First-principles data

| Crystal | Symmetry | Theory | Absorption of a small sphere in water (400 to 700 nm) [μm²/μm³] | Absorption of a small sphere in water (700 to 1350 nm) [μm²/μm³] |
|---|---|---|---|---|
| Pd8AlSb2 | Immm | r2SCAN | 20 | 4.6 |
| Ir4La3Ge4 | Immm | r2SCAN | 15 | 5.6 |
| Y4SbSe2 | Cmcm | r²SCAN+rVV10 | 23 | 9.2 |
| Pd6Mg2B | P4/mmm | r2SCAN | 20 | 3.9 |
| Ta3ZrB4 | Pmm2 | r2SCAN | 14 | 4.6 |
| Sn4BiSe5 | I4 | r²SCAN+rVV10 | 10 | 3.3 |
| Pt2Sr2Ba | P4/mbm | r2SCAN | 21 | 6.1 |
| SrYPt2Zn2 | P-3m1 | r2SCAN | 22 | 6.3 |